oxygen-bridged dimer HO–Si–O–Si(NH)–F at an applied strain of −1% by VASP (PBE, half hole) -> Si 2p CLS (left atom) 1.80 eV, Si 2p binding energy shift of the right atom 2.03 eV